- glassy Zr₀.₇₂Si₀.₂₈Ox: r2SCAN+rVV10 (remark: a learned potential made the glass) mass density ρ_m 4.578 g cm⁻³, E 124.448 GPa, mean cationic coordination number ⟨CN⟩ 5.780, mean bond distance 2.041 angstrom, formation energy E_f -3.437 eV/atom
- Mg₃Zn₃S₄Se₂ [P3m1, no. 156]: DFT-r2SCAN mass per unit volume 3.459 g cm⁻³, mean distance to the closest neighbouring atom 2.403 angstrom, cell parameter a 3.979 angstrom, c lattice constant 19.44 angstrom, Mg-site bond length averaged over the 4 nearest neighbours 2.450 angstrom